When monoclinic GaInCu2Se2Te2 (space group C2, no. 5) is calculated with PET-OMAD-S (machine-learned potential), the cell volume V is 407.4 Å³, the number of atoms in the cell is 16 and the volume per atom is 25.46 Å³.
We ran optB86b-vdW on orthorhombic PdRuSi2 (space group Pmc2_1, no. 26) and found that its conventional cell volume (Z = 2) is 112.9 Å³.
When Sr2HfTiO6 (space group P21/c) is calculated with r2SCAN, the volume of the conventional unit cell is 255.2 Å³ and the number of formula units Z is 2.
We ran HSE06 on monoclinic CuKRbAs (space group P2_1/m, no. 11) and found that its cell volume (8 atoms) is 239.6 Å³.
We ran r2SCAN+D3(BJ)-ATM on Ca2CdSO6 (space group R-3) and found that its conventional cell volume (hexagonal axes) is 331.4 Å³ and its number of atoms in the cell is 30.
When L10 PtCo is calculated with PBEsol, the conventional cell volume (Z = 1) is 25.81 Å³.
We ran PET-OMAD-S (machine-learned potential) on monoclinic Li4K4TeSe3 (space group Pm, no. 6) and found that its cell volume V is 292.1 Å³ and its number of formula units Z is 1.
We ran PBE+D3(BJ) on orthorhombic In8CuAg3 (space group C222, no. 21) and found that its cell volume (24 atoms) is 510.4 Å³.
We ran r2SCAN+rVV10 on NaGe2MoO6 (space group C2/c) and found that its volume of the unit cell (Z = 4) is 485.6 Å³.
When trigonal Bi2Hg3 (space group P-3m1, no. 164) is calculated with PBEsol, the unit cell volume is 146.1 Å³ and the number of formula units Z is 1.
We ran r2SCAN+rVV10 on tetragonal AgPd5Te2 (space group I4/mmm, no. 139) and found that its unit-cell volume (Z = 2) is 310.1 Å³ and its volume per atom is 19.38 Å³.
We ran PBE+U on CuCrO2 (space group C2/m) and found that its unit cell volume (Z = 2) is 91.76 Å³.
When K2CaGeO4 (space group I-4) is calculated with vdW-DF-C09, the volume of the conventional unit cell is 271.3 Å³ and the number of atoms in the cell is 16.
When triclinic BaSiB2O6 (space group P1, no. 1) is calculated with r2SCAN, the volume of the conventional unit cell (10 atoms) is 109.6 Å³.
When triclinic PbNaCs4NS3 (space group P1, no. 1) is calculated with HSE06, the volume of the unit cell (30 atoms) is 1109 Å³ and the volume per atom is 36.97 Å³.
We ran SevenNet-l3i5 (machine-learned potential) on rhombohedral SnCuCl6 (space group R-3, no. 148) and found that its unit cell volume (hexagonal axes) is 561.9 Å³ and its number of formula units Z is 3.
When C10H10CdCl2N2S2 (space group C2/c) is calculated with r2SCAN+rVV10, the cell volume (108 atoms) is 1342 Å³.
We ran SevenNet-0 (machine-learned potential) on orthorhombic Zr3HfO8 (space group Pmm2, no. 25) and found that its volume of the conventional unit cell is 139.5 Å³, its number of formula units Z is 1 and its volume per atom is 11.62 Å³.
We ran r2SCAN on monoclinic CaTl2F8 (space group C2/m, no. 12) and found that its conventional cell volume is 340.6 Å³ and its number of atoms in the cell is 22.
When MnFePb4 (space group I422) is calculated with MACE-MPA-0 (machine-learned potential), the volume of the unit cell (Z = 2) is 282.1 Å³.
We ran PET-OMat-S (machine-learned potential) on triclinic WTa5 (space group P-1, no. 2) and found that its volume of the unit cell (6 atoms) is 107.3 Å³ and its volume per atom is 17.88 Å³.
When trigonal SbTeI (space group P3m1, no. 156) is calculated with r2SCAN+D4, the volume of the unit cell is 110.7 Å³ and the number of formula units Z is 1.
When monoclinic Pd2BaS4 (space group P2_1/m, no. 11) is calculated with r2SCAN, the volume of the unit cell (14 atoms) is 314.0 Å³ and the volume per atom is 22.43 Å³.
When orthorhombic HfSc2O2 (space group Immm, no. 71) is calculated with r2SCAN, the volume of the conventional unit cell (Z = 2) is 135.7 Å³.
When hexagonal LuK2Te2Cl (space group P6_3/mmc, no. 194) is calculated with r2SCAN+rVV10, the unit-cell volume (Z = 2) is 392.4 Å³.
When ThURh6 (space group Fm-3m) is calculated with PBE, the unit cell volume is 538.9 Å³, the number of formula units Z is 4 and the volume per atom is 16.84 Å³.
When orthorhombic BaO3 (space group Aea2, no. 41) is calculated with LDA, the cell volume (16 atoms) is 251.3 Å³ and the volume per atom is 15.71 Å³.
When monoclinic AuCu2Rb2Br6 (space group C2/m, no. 12) is calculated with r2SCAN+rVV10, the volume of the unit cell (22 atoms) is 660.0 Å³.
When CaPtGa (space group Pnma) is calculated with r2SCAN, the unit-cell volume is 237.6 Å³, the number of formula units Z is 4 and the volume per atom is 19.80 Å³.
We ran PBEsol on monoclinic MoWO6 (space group P2_1/m, no. 11) and found that its cell volume is 223.5 Å³ and its number of formula units Z is 2.
We ran r2SCAN on monoclinic Ga4Hf12Y6N9 (space group C2/m, no. 12) and found that its volume of the conventional unit cell (62 atoms) is 1010 Å³ and its volume per atom is 16.29 Å³.
We ran r2SCAN on cubic Ca2SiO4 (space group Fd-3m, no. 227) and found that its unit cell volume (56 atoms) is 677.6 Å³.